DFT results

r²SCAN run on Co₂Ni₂Pt₇ (space group P1̄) finished: plasma frequency = 4.12 eV, rms Fermi velocity = 3.40 ×10⁵ m/s, resistivity times mean free path = 12.1 ×10⁻¹⁶ Ω m², lowest plasma frequency = 3.73 eV, highest plasma frequency = 4.54 eV, resistivity times mean free path along best axis = 10.9 ×10⁻¹⁶ Ω m²
r²SCAN run on Mg₃Ag₆Ga₂ (space group C2/m) finished: plasma frequency = 5.57 eV, rms Fermi velocity = 9.34 ×10⁵ m/s, resistivity times mean free path = 15.6 ×10⁻¹⁶ Ω m², lowest plasma frequency = 5.42 eV, highest plasma frequency = 5.81 eV, resistivity times mean free path along best axis = 14.5 ×10⁻¹⁶ Ω m²
r²SCAN+rVV10 run on Y₅SnSe₄ (space group I4/m) finished: plasma frequency = 4.43 eV, rms Fermi velocity = 7.13 ×10⁵ m/s, resistivity times mean free path = 18.8 ×10⁻¹⁶ Ω m², lowest plasma frequency = 4.22 eV, highest plasma frequency = 4.83 eV, resistivity times mean free path along best axis = 15.7 ×10⁻¹⁶ Ω m²
r²SCAN run on Sc2TaPd9 (space group P4/mmm) finished: plasma frequency = 3.32 eV, rms Fermi velocity = 6.59 ×10⁵ m/s, resistivity times mean free path = 31.1 ×10⁻¹⁶ Ω m², lowest plasma frequency = 3.31 eV, highest plasma frequency = 3.33 eV, resistivity times mean free path along best axis = 30.4 ×10⁻¹⁶ Ω m²
r²SCAN run on Ca₂Ni₇InP₃ (space group I4̄m2) finished: plasma frequency = 3.01 eV, rms Fermi velocity = 2.99 ×10⁵ m/s, resistivity times mean free path = 17.7 ×10⁻¹⁶ Ω m², lowest plasma frequency = 1.19 eV, highest plasma frequency = 3.59 eV, resistivity times mean free path along best axis = 12.4 ×10⁻¹⁶ Ω m²
r²SCAN run on ZrCuGa (space group Imm2) finished: plasma frequency = 3.84 eV, rms Fermi velocity = 4.17 ×10⁵ m/s, resistivity times mean free path = 14.6 ×10⁻¹⁶ Ω m², lowest plasma frequency = 3.09 eV, highest plasma frequency = 4.33 eV, resistivity times mean free path along best axis = 11.0 ×10⁻¹⁶ Ω m²
r²SCAN run on Ba₂PtZn₃Ge₄ (space group P4̄m2) finished: plasma frequency = 4.42 eV, rms Fermi velocity = 7.12 ×10⁵ m/s, resistivity times mean free path = 19.3 ×10⁻¹⁶ Ω m², lowest plasma frequency = 2.68 eV, highest plasma frequency = 5.07 eV, resistivity times mean free path along best axis = 14.6 ×10⁻¹⁶ Ω m²
r²SCAN+rVV10 run on Ba₈PdAu₃ (space group R3̄m) finished: plasma frequency = 2.37 eV, rms Fermi velocity = 3.51 ×10⁵ m/s, resistivity times mean free path = 32.8 ×10⁻¹⁶ Ω m², lowest plasma frequency = 2.33 eV, highest plasma frequency = 2.38 eV, resistivity times mean free path along best axis = 32.5 ×10⁻¹⁶ Ω m²
r²SCAN+U run on Ag₃CoPd₃O₈ (space group C2/m) finished: plasma frequency = 2.31 eV, rms Fermi velocity = 3.51 ×10⁵ m/s, resistivity times mean free path = 34.1 ×10⁻¹⁶ Ω m², lowest plasma frequency = 1.59 eV, highest plasma frequency = 2.95 eV, resistivity times mean free path along best axis = 22.3 ×10⁻¹⁶ Ω m²
r²SCAN run on LaZn₁₀Al₂ (space group Fmmm) finished: plasma frequency = 4.97 eV, rms Fermi velocity = 7.86 ×10⁵ m/s, resistivity times mean free path = 17.1 ×10⁻¹⁶ Ω m², lowest plasma frequency = 4.48 eV, highest plasma frequency = 5.78 eV, resistivity times mean free path along best axis = 14.0 ×10⁻¹⁶ Ω m²
r²SCAN run on Sc₂Mn₂GeSiC (space group Cm) finished: plasma frequency = 2.22 eV, rms Fermi velocity = 2.45 ×10⁵ m/s, resistivity times mean free path = 26.3 ×10⁻¹⁶ Ω m², lowest plasma frequency = 1.42 eV, highest plasma frequency = 2.98 eV, resistivity times mean free path along best axis = 15.4 ×10⁻¹⁶ Ω m²
r²SCAN run on V₂N (space group Pbcn) finished: plasma frequency = 3.58 eV, rms Fermi velocity = 2.85 ×10⁵ m/s, resistivity times mean free path = 11.4 ×10⁻¹⁶ Ω m², lowest plasma frequency = 2.91 eV, highest plasma frequency = 4.33 eV, resistivity times mean free path along best axis = 8.24 ×10⁻¹⁶ Ω m²
r²SCAN run on Sr₃Pt₄Ga₇ (space group C2/m) finished: plasma frequency = 3.64 eV, rms Fermi velocity = 5.42 ×10⁵ m/s, resistivity times mean free path = 21.4 ×10⁻¹⁶ Ω m², lowest plasma frequency = 2.53 eV, highest plasma frequency = 4.91 eV, resistivity times mean free path along best axis = 12.3 ×10⁻¹⁶ Ω m²
r²SCAN run on SmCuSb₂ (space group P4/nmm) finished: plasma frequency = 5.02 eV, rms Fermi velocity = 8.70 ×10⁵ m/s, resistivity times mean free path = 20.1 ×10⁻¹⁶ Ω m², lowest plasma frequency = 1.96 eV, highest plasma frequency = 5.99 eV, resistivity times mean free path along best axis = 14.7 ×10⁻¹⁶ Ω m²
r²SCAN run on FeCuSb₂ (space group P3̄m1) finished: plasma frequency = 4.26 eV, rms Fermi velocity = 4.98 ×10⁵ m/s, resistivity times mean free path = 15.8 ×10⁻¹⁶ Ω m², lowest plasma frequency = 3.76 eV, highest plasma frequency = 4.49 eV, resistivity times mean free path along best axis = 14.2 ×10⁻¹⁶ Ω m²
r²SCAN run on Y₂IrZn₁₆ (space group R3m) finished: plasma frequency = 3.17 eV, rms Fermi velocity = 3.77 ×10⁵ m/s, resistivity times mean free path = 21.1 ×10⁻¹⁶ Ω m², lowest plasma frequency = 2.98 eV, highest plasma frequency = 3.52 eV, resistivity times mean free path along best axis = 18.0 ×10⁻¹⁶ Ω m²
r²SCAN+rVV10 run on Y₃AsTe₂ (space group Immm) finished: plasma frequency = 4.19 eV, rms Fermi velocity = 6.73 ×10⁵ m/s, resistivity times mean free path = 19.5 ×10⁻¹⁶ Ω m², lowest plasma frequency = 2.86 eV, highest plasma frequency = 4.98 eV, resistivity times mean free path along best axis = 14.9 ×10⁻¹⁶ Ω m²
r²SCAN run on SrSnGe (space group P6₃/mmc) finished: plasma frequency = 1.65 eV, rms Fermi velocity = 4.83 ×10⁵ m/s, resistivity times mean free path = 94.3 ×10⁻¹⁶ Ω m², lowest plasma frequency = 1.63 eV, highest plasma frequency = 1.68 eV, resistivity times mean free path along best axis = 92.1 ×10⁻¹⁶ Ω m²
r²SCAN+rVV10 run on Fr₂PdP (space group Amm2) finished: plasma frequency = 1.83 eV, rms Fermi velocity = 3.51 ×10⁵ m/s, resistivity times mean free path = 55.4 ×10⁻¹⁶ Ω m², lowest plasma frequency = 0.20 eV, highest plasma frequency = 3.15 eV, resistivity times mean free path along best axis = 18.7 ×10⁻¹⁶ Ω m²
r²SCAN run on Eu₃Ge₅ (space group Cmcm) finished: plasma frequency = 1.85 eV, rms Fermi velocity = 2.37 ×10⁵ m/s, resistivity times mean free path = 37.7 ×10⁻¹⁶ Ω m², lowest plasma frequency = 1.63 eV, highest plasma frequency = 2.04 eV, resistivity times mean free path along best axis = 31.9 ×10⁻¹⁶ Ω m²
r²SCAN run on Ni₄PtSn (space group P6/mmm) finished: plasma frequency = 4.66 eV, rms Fermi velocity = 2.95 ×10⁵ m/s, resistivity times mean free path = 8.71 ×10⁻¹⁶ Ω m², lowest plasma frequency = 4.53 eV, highest plasma frequency = 4.72 eV, resistivity times mean free path along best axis = 8.32 ×10⁻¹⁶ Ω m²
r²SCAN run on Ti₄Zn₃Al₂ (space group C2/m) finished: plasma frequency = 2.34 eV, rms Fermi velocity = 2.60 ×10⁵ m/s, resistivity times mean free path = 25.6 ×10⁻¹⁶ Ω m², lowest plasma frequency = 1.54 eV, highest plasma frequency = 2.86 eV, resistivity times mean free path along best axis = 17.1 ×10⁻¹⁶ Ω m²
r²SCAN run on TaCoPd (space group Cmcm) finished: plasma frequency = 3.14 eV, rms Fermi velocity = 3.37 ×10⁵ m/s, resistivity times mean free path = 18.6 ×10⁻¹⁶ Ω m², lowest plasma frequency = 2.64 eV, highest plasma frequency = 3.44 eV, resistivity times mean free path along best axis = 16.6 ×10⁻¹⁶ Ω m²
r²SCAN run on LuMn₂Si₂ (space group I4/mmm) finished: plasma frequency = 3.45 eV, rms Fermi velocity = 4.35 ×10⁵ m/s, resistivity times mean free path = 18.3 ×10⁻¹⁶ Ω m², lowest plasma frequency = 3.32 eV, highest plasma frequency = 3.71 eV, resistivity times mean free path along best axis = 16.8 ×10⁻¹⁶ Ω m²